PBE predicts that PrRu2Ge2 in I4/mmm (remark: 4f moments left out) has a net magnetic moment of 0.00 μB per formula unit.
PBE predicts that Ga₂NiCa₃Ge₃ in P-62m has a net magnetic moment of 0.00 μB per formula unit.
HSEsol predicts that Mg8Hg16Cd7ZnS32 in I-42m has a net magnetic moment of 0.00 μB per formula unit.
r2SCAN+rVV10 predicts that SnMgLa₂Te₆ in Pm has a net magnetic moment of 0.00 μB per formula unit.
r2SCAN predicts that CuF in F-43m has a net magnetic moment of 0.00 μB per formula unit.
r2SCAN gives Al₂Co₅Mn in P4/mmm a net magnetic moment of 9.98 μB per formula unit.
r2SCAN+rVV10 gives perovskite HfSrS₃ in Pnma a net magnetic moment of 0.00 μB per formula unit.
r2SCAN+U gives Mn₃YBa₄O₁₂ in R-3m a net magnetic moment of 0.00 μB per formula unit.